DFT results

Within r2SCAN+rVV10, CmSb3S6 [P2_1/m, monoclinic] is found to have an E_above_hull of 3 meV per atom, an E_coh per atom of 3.91 eV per atom, a crystal density of 5.40 g/cc, a total magnetization of 0.00 μB per formula unit and a formation energy per atom including spin-orbit coupling of -0.795 eV per atom. Fr2Se3Th [C2/m, monoclinic] was studied in r2SCAN+rVV10, where its E_above_hull equals 0.0 meV per atom, its crystal density equals 6.53 g/cc and its formation energy per atom including spin-orbit coupling equals -1.760 eV per atom. Within r2SCAN+rVV10, Ca2GeS4 [Pnma, orthorhombic] is found to have an E_above_hull of 0.0 meV per atom, an E_coh per atom of 4.58 eV per atom and a crystal density of 2.66 g/cc. Experiment gives it a density of 2.66 g/cm³ (orthorhombic, calculated from X-ray cell). Within r2SCAN+U, BCoNi2O5 ludwigite is found to have an E_above_hull of 0.0 meV per atom and a crystal density of 5.51 g/cc. BaAgScF6 [P-31c] was studied in DFT (r2SCAN), where its E_above_hull equals 68 meV per atom, its E_coh per atom equals 5.10 eV per atom and its crystal density equals 4.14 g/cc. Nd4Ni3O8 [I4/mmm, tetragonal] was studied in r2SCAN+U (remark: 4f levels left out), where its E_above_hull equals 134 meV per atom, its crystal density equals 7.38 g/cc and its net magnetic moment excluding 4f moments equals 0.00 μB per formula unit. Ba2SnTe3 [P-3m1, trigonal] was studied in r2SCAN+rVV10, where its E_above_hull equals 55 meV per atom, its E_coh per atom equals 4.02 eV per atom, its crystal density equals 5.45 g/cc and its formation energy per atom including spin-orbit coupling equals -1.439 eV per atom. Within DFT (r2SCAN), Al2O8Si2Sr [C2/c, monoclinic] is found to have an E_above_hull of 9 meV per atom, an E_coh per atom of 6.42 eV per atom and a crystal density of 3.07 g/cc. Experimentally, Al2O8Si2Sr (C2/c) has a density of 3.08 g/cm³ (monocelsian). Within r2SCAN+U+rVV10, Cl10CoW2 [Cc, monoclinic] is found to have an E_above_hull of 18 meV per atom and a crystal density of 4.09 g/cc. O2Zr [Pbca, orthorhombic] was studied in DFT (r2SCAN), where its E_above_hull equals 61 meV per atom, its E_coh per atom equals 7.47 eV per atom and its crystal density equals 5.11 g/cc. As measured, O2Zr (monoclinic, P21/c) has a density of 5.83 g/cm³. As measured, O2Zr (phase not stated) has a cohesive energy of 7.7 eV per atom (heat of atomization, solid oxide). Within DFT (r2SCAN), AmCa2Na3O6 [C2/m, monoclinic] is found to have an E_above_hull of 0.0 meV per atom, an E_coh per atom of 4.78 eV per atom, a crystal density of 4.97 g/cc and a formation energy per atom including spin-orbit coupling of -2.603 eV per atom. Within r2SCAN+U+rVV10, Cl6CrTiTl [C2/c, monoclinic] is found to have an E_above_hull of 28 meV per atom, a crystal density of 3.47 g/cc and a formation energy per atom including spin-orbit coupling of -1.518 eV per atom. Tl2GeCl2F4 [C2/m] was studied in r2SCAN+rVV10, where its E_above_hull equals 38 meV per atom, its E_coh per atom equals 3.68 eV per atom, its crystal density equals 6.09 g/cc and its formation energy per atom including spin-orbit coupling equals -1.976 eV per atom. Within r2SCAN+U+rVV10, Cs3CoCl7 [P21/c] is found to have an E_above_hull of 85 meV per atom and a crystal density of 3.54 g/cc. Within DFT (r2SCAN), CsF5S [P2_1/m, monoclinic] is found to have an E_above_hull of 0.0 meV per atom, an E_coh per atom of 3.29 eV per atom and a crystal density of 3.30 g/cc. Within DFT (r2SCAN), B2 LaMg [Pm-3m] is found to have an E_above_hull of 0.0 meV per atom, an E_coh per atom of 2.95 eV per atom and a crystal density of 4.30 g/cc.